Calculated properties

compound & space group & functional & result \\
\hline
Pt5SiP & P4/mmm & PET-OMat-S (machine-learned potential) & frequency of the lowest Γ-point optical mode (negative values denote imaginary frequencies) -94.91 cm⁻¹ \\
PtPd$_{6}$Au$_{2}$ & #12 & PBEsol & density of electronic states g(E) within roughly 0.4 eV on either side of the Fermi level 1.436 states/eV per atom \\